Compound	Space group	Method	Result
CuAl5	Pmmm	r2SCAN meta-GGA	unit cell volume 90.36 Å³; number of formula units Z 1; volume per atom 15.06 Å³
TiGeO4	Pmn21	MACE-MPA-0+D3(BJ) (machine-learned potential)	volume of the conventional unit cell 120.3 Å³; number of atoms in the cell 12
Na2CoInH6	Fm-3m	r2SCAN meta-GGA	cell volume (40 atoms) 418.4 Å³
SiBr2Cl	C2/m	rVV10	cell volume V (16 atoms) 500.8 Å³
NbWSi	Fmmm	r2SCAN+SOC	unit cell volume (Z = 8) 366.4 Å³
Sr3SnAt2	Immm	r2SCAN+rVV10	cell volume V 501.0 Å³; number of atoms in the cell 12
Cs2HfCl4Br2	C2/m	r2SCAN meta-GGA	volume of the unit cell (18 atoms) 595.3 Å³
Mg2ZnO3	P63/mmc	r2SCAN meta-GGA	cell volume V (12 atoms) 133.1 Å³; volume per atom 11.09 Å³